Zr3SiO8 [#121], zirconium 3d core state, reference: zirconium, in space group 194 | DFT-r2SCAN | electron binding energy with the valence band edge Ev taken as zero: 179.79 eV | core-level shift (CLS): 0.99 eV | initial-state contribution to the core-level shift: -1.12 eV | screening contribution to ΔEB: 2.11 eV
ordered AlSb0.5As0.5 [#115], antimony 3d core state, reference: antimony, in space group 166 | DFT-r2SCAN | electron binding energy with the valence band edge Ev taken as zero: 527.17 eV | core-level shift (CLS): -1.03 eV | initial-state contribution to the core-level shift: -1.65 eV | screening contribution to ΔEB: 0.62 eV